Calculated properties

VCrB2 (Amm2), at 10 GPa | hybrid DFT (HSE06) (remark: without LO-TO splitting) | highest zone-center phonon 836 cm⁻¹